Calculated properties

Formula, Space group, Functional, Result
monoclinic CoNaO4P, P2_1/c, r2SCAN+U, per-axis rms displacement of Na atoms from equilibrium at 0 K 0.067 Å; per-axis rms displacement of Co atoms from equilibrium at 0 K 0.045 Å; per-axis rms displacement of P atoms from equilibrium at 0 K 0.044 Å; per-axis rms displacement of O atoms from equilibrium at 0 K 0.065 Å
orthorhombic Fe3Pt5, Ibam, r²SCAN, plasma energy ħω_p 3.94 eV; square root of the mean-square Fermi velocity 4.01 ×10⁵ m/s; resistivity–mean free path product (ρλ) 16.6 ×10⁻¹⁶ Ω m²; minimum plasma energy ħω_p 3.80 eV; Drude plasma energy (maximum over directions) 4.01 eV; ρ0λ along the best axis 14.0 ×10⁻¹⁶ Ω m²